* W2IrAg (Pmm2, orthorhombic), at a pressure of 4 GPa: MACE-MPA-0 (machine-learned potential) V/N 15.4 Å3/atom
* Fm-3m Pt(111) on Pmmn Cu3Sn(100): r²SCAN+rVV10 work of separation 3.83 J/m^2, d_min (film–substrate) 2.63 Å, contact potential difference V_CPD 1.12 eV
* BaGdCuSe3 (Cmcm), at 600 K: r²SCAN+rVV10 κL along a in a single 100 nm grain 1.3 W m-1 K-1, intragranular κ_lat along the b axis (grain size 100 nm) 0.59 W m-1 K-1, single-grain lattice thermal conductivity κl (c axis, 100 nm grain) 0.73 W m-1 K-1
* NpB2 (P6/mmm): PBEsol D(E) averaged from about 0.4 eV below to about 0.4 eV above EF 1.021 states/eV per atom, arithmetic mean of the Voigt and Reuss shear moduli 213.5 GPa, E_Hill 472.7 GPa, single-crystal elastic constant C11 420.1 GPa, single-crystal elastic constant C12 67.27 GPa, single-crystal elastic constant C13 81.46 GPa
* Cs2KCo3Se6 (C2/m, monoclinic), -1.2% equibiaxial strain in (100): HSE06 computed band gap 1.52 eV
* anhydrite II (CaSO4), (010) surface plane, top layer 2 O, then CaS: r2SCAN surface formation energy 0.45 J/m^2
* BaPdMoO6 (P312, trigonal), T = 300 K: r2SCAN third- to second-order force ratio F3/F2 in percent at classical thermal displacements 16, 4ph percentage of the scattering rate of heat-carrying modes 8, percentage of κ_lat carried by phonon coherences 8
* triclinic CuWO4, Cu 2p XPS peak, reference: copper, in space group 225: r2SCAN (remark: Divalent Cu's line probably comes out about 2 eV too low, so even the shift's sign may be wrong) initial-state CLS -0.71 eV